Computed values

At the r²SCAN level, Sn$_2$Te$_3$ [Pnma, #62] shows a cell volume (Z = 4) of 683.8 Å³ and a volume per atom of 34.19 Å³.
At the r2SCAN+rVV10 level, AlOF [Pmmn, #59] shows a cell volume V (Z = 2) of 58.38 Å³.